Simulation summary

According to DFT-r2SCAN, monoclinic Rh2Zn6Ga (space group C2/m) has an imaginary dielectric function ε_2 (interband only) at 0.5 eV of 63, an imaginary dielectric function ε_2 (interband only) at 0.75 eV of 50, an imaginary dielectric function ε_2 (interband only) at 1 eV of 25, an imaginary dielectric function ε_2 (interband only) at 1.25 eV of 15, an imaginary dielectric function ε_2 (interband only) at 1.5 eV of 12 and an imaginary dielectric function ε_2 (interband only) at 2 eV of 16.